{"compound": "face-centered cubic Pd", "method": "r2SCAN", "cell volume [Å³]": 59.73, "number of atoms in the cell": 4}
{"compound": "CaAlAs", "space_group": "I4/mmm", "method": "PBEsol", "cell volume (12 atoms) [Å³]": 250.4}